Calculated properties

When single-layer MoSe₂ contacted by Os(0001) is calculated with r2SCAN+rVV10, the rigid work of separation is 1.37 J m⁻², the interfacial spacing is 2.46 Å, the contact work function is 5.46 eV and the vacuum level shift on adding the 2D layer is -0.858 eV.

When single-layer PtSe₂ contacted by Ir(110) is calculated with r2SCAN+rVV10 (remark: the sheet didn't stay whole), the rigid work of separation is 2.04 J m⁻², the interfacial spacing is 2.19 Å and the contact work function is 4.90 eV.

When single-layer SnSe₂ contacted by Pt(100) is calculated with r2SCAN+rVV10 (remark: the sheet didn't stay whole), the rigid work of separation is 3.465 J m⁻², the interfacial spacing is 1.862 Å, the contact work function is 5.823 eV and the vacuum level shift on adding the 2D layer is -0.583 eV.

When monolayer BiOBr on IrO2(110) is calculated with r2SCAN+rVV10 (remark: the sheet didn't stay whole), the rigid work of separation is 0.707 J m⁻², the interfacial spacing is 1.89 Å, the contact work function is 5.98 eV and the vacuum level shift on adding the 2D layer is -1.17 eV.

We ran r2SCAN+rVV10 on monolayer BiOCl on RuO2(110) (remark: the sheet didn't stay whole) and found that its rigid work of separation is 0.540 J m⁻², its interfacial spacing is 1.89 Å, its contact work function is 5.49 eV and its vacuum level shift on adding the 2D layer is -0.322 eV.

We ran r2SCAN+rVV10 on single-layer ZrSe₂ contacted by Pd(111) and found that its rigid work of separation is 1.32 J m⁻², its interfacial spacing is 2.25 Å, its contact work function is 5.30 eV and its vacuum level shift on adding the 2D layer is -0.0864 eV.

We ran r2SCAN+rVV10 on single-layer WSSe (S side down) contacted by Os(101̄0) and found that its rigid work of separation is 1.69 J m⁻², its interfacial spacing is 2.28 Å, its contact work function is 5.13 eV and its vacuum level shift on adding the 2D layer is -1.11 eV.

When monolayer Bi2Se3 on WSi2(110) is calculated with r2SCAN+rVV10 (remark: the sheet didn't stay whole), the rigid work of separation is 1.188 J m⁻², the interfacial spacing is 2.516 Å and the contact work function is 4.324 eV.

We ran r2SCAN+rVV10 on single-layer SnS contacted by ZrC(100) (remark: the sheet didn't stay whole) and found that its rigid work of separation is 0.842 J m⁻², its interfacial spacing is 2.879 Å, its contact work function is 4.026 eV and its vacuum level shift on adding the 2D layer is 0.318 eV.

We ran r2SCAN+rVV10 on single-layer WSi₂N₄ contacted by TiS₂ and found that its rigid work of separation is 0.306 J m⁻², its interfacial spacing is 3.31 Å, its contact work function is 5.91 eV and its vacuum level shift on adding the 2D layer is -0.713 eV.

When single-layer TiS₃ contacted by Nb₂CS₂ is calculated with r2SCAN+rVV10, the rigid work of separation is 0.307 J m⁻², the interfacial spacing is 3.41 Å, the contact work function is 5.78 eV and the vacuum level shift on adding the 2D layer is -0.218 eV.

When single-layer Bi₂Se₃ contacted by CoSi₂(110) is calculated with r2SCAN+rVV10 (remark: the sheet didn't stay whole), the rigid work of separation is 1.56 J m⁻², the interfacial spacing is 2.26 Å, the contact work function is 4.99 eV and the vacuum level shift on adding the 2D layer is 0.00347 eV.

We ran r2SCAN+rVV10 on single-layer PbI₂ contacted by Co(0001) (remark: the sheet didn't stay whole) and found that its rigid work of separation is 1.12 J m⁻², its interfacial spacing is 2.51 Å, its contact work function is 4.92 eV and its vacuum level shift on adding the 2D layer is -0.397 eV.

We ran r2SCAN+rVV10 on single-layer α-In₂Se₃ (tetrahedral In down) contacted by Pt(100) (remark: the sheet didn't stay whole) and found that its rigid work of separation is 2.95 J m⁻², its interfacial spacing is 2.04 Å, its contact work function is 5.80 eV and its vacuum level shift on adding the 2D layer is -0.515 eV.

When single-layer arsenene contacted by AuIn₂(111) is calculated with r2SCAN+rVV10, the rigid work of separation is 0.499 J m⁻², the interfacial spacing is 2.671 Å, the contact work function is 4.225 eV and the vacuum level shift on adding the 2D layer is 0.073 eV.

When single-layer Bi₂Te₃ contacted by Os(0001) is calculated with r2SCAN+rVV10 (remark: the sheet didn't stay whole), the rigid work of separation is 1.349 J m⁻², the interfacial spacing is 2.478 Å, the contact work function is 5.516 eV and the vacuum level shift on adding the 2D layer is -1.060 eV.

We ran r2SCAN+rVV10 on single-layer MoSi₂N₄ contacted by W(110) and found that its rigid work of separation is 0.430 J m⁻², its interfacial spacing is 3.419 Å, its contact work function is 4.900 eV and its vacuum level shift on adding the 2D layer is -0.946 eV.

When single-layer Bi₂Se₃ contacted by Ti₃C₂Cl₂ is calculated with r2SCAN+rVV10, the rigid work of separation is 0.245 J m⁻², the interfacial spacing is 3.361 Å, the contact work function is 4.421 eV and the vacuum level shift on adding the 2D layer is 0.366 eV.